First-principles data

According to WC, tetragonal germanium disulfide in #122 has a cell volume (12 atoms) of 278.0 Å³.
At the PBEsol level, Ag3Br2I in #187 shows a cell volume (6 atoms) of 148.1 Å³ and a volume per atom of 24.68 Å³.
According to HSE06, PbSnMgSe3 in #11 has a cell volume of 360.8 Å³ and a number of atoms in the cell of 12.
According to r2SCAN, ordered Rb0.5Li0.5O in #67 has a cell volume (16 atoms) of 219.4 Å³ and a volume per atom of 13.71 Å³.
According to PBEsol, Sr2Bi2Cu2S4TeSe in Amm2 has a cell volume of 587.8 Å³ and a number of formula units Z of 2.
At the r²SCAN+rVV10 level, Au2SeBr3 in #2 shows a cell volume (12 atoms) of 339.2 Å³ and a volume per atom of 28.27 Å³.
At the PBEsol level, Zr6AgGa in #200 shows a cell volume of 161.7 Å³ and a number of formula units Z of 1.
According to PBEsol, RuPtCuAl3 in #65 has a cell volume (48 atoms) of 646.7 Å³ and a volume per atom of 13.47 Å³.